{"formula": "Sn2ZnK2Se6", "sg": "No. 130", "xc": "r²SCANh", "E_f [eV/atom]": -0.9}
{"formula": "layered perovskite VSr2O4", "xc": "HSE06", "E_f [eV/atom]": -2.9}
{"formula": "Rb3AgH4", "sg": "Imm2", "xc": "HSE06", "E_f [eV/atom]": -0.1}
{"formula": "Al2BeSiAs4", "sg": "No. 82", "xc": "r2SCAN", "E_f [eV/atom]": -0.4}
{"formula": "SnAg2CsCl8", "sg": "No. 2", "xc": "r²SCAN+rVV10", "E_f [eV/atom]": -1.2}
{"formula": "TiCeRbS4", "sg": "No. 11", "xc": "r²SCAN+rVV10", "E_f [eV/atom]": -1.9}
{"formula": "Sn2Ru2La", "sg": "No. 139", "xc": "r2SCAN", "E_f [eV/atom]": -0.4}
{"formula": "MgTaSbO6", "sg": "Pbcn", "xc": "r²SCAN+rVV10", "E_f [eV/atom]": -2.6}
{"formula": "Ir9VNb2", "sg": "No. 123", "xc": "r2SCAN", "E_f [eV/atom]": -0.6}
{"formula": "CrCeOSe2", "sg": "No. 12", "xc": "r2SCAN", "E_f [eV/atom]": -2.1}
{"formula": "Cs2TeSOF4", "sg": "Cm", "xc": "WC", "remark": "doubtful: it includes the strain energy of another functional's geometry", "E_f [eV/atom]": -1.9}
{"formula": "Cu2AgSn4", "sg": "R-3m", "xc": "r2SCAN", "E_f [eV/atom]": 0.1}
{"formula": "WVLa2N4", "sg": "No. 51", "case": "2/2 SL", "xc": "PET-OMat-S (machine-learned potential)", "E_f [eV/atom]": -1.2}
{"formula": "RhZrMg", "sg": "No. 129", "xc": "r2SCAN", "E_f [eV/atom]": -0.6}
{"formula": "Zn2HgMgS4", "sg": "No. 115", "xc": "PET-OMAD-S+D3(BJ) (machine-learned potential)", "E_f [eV/atom]": -0.9}
{"formula": "Pd5LaP2", "sg": "No. 71", "xc": "r2SCAN", "E_f [eV/atom]": -0.8}